DFT results

tetragonal Al5Nb2Zr (I4/mmm, no. 139) by DFT (r2SCAN) => free-carrier plasma energy without interband screening 3.92 eV, minimum unscreened plasma energy over polarizations 2.74 eV, lowest-energy plasmon 17.58 eV, total solar absorptance of an opaque surface 42 %, luminous transmittance of a 10 nm thick film 19 %, energy width ΔE of the hyperbolic window 0.00 eV
La3Rh7Pt2 (R-3m) by DFT (r2SCAN) => free-carrier plasma energy without interband screening 3.19 eV, minimum unscreened plasma energy over polarizations 2.94 eV, lowest-energy plasmon 10.40 eV, LSPR quality factor −ε′/ε″ (λ = 633 nm) 0.32, total solar absorptance of an opaque surface 36 %, luminous transmittance of a 10 nm thick film 19 %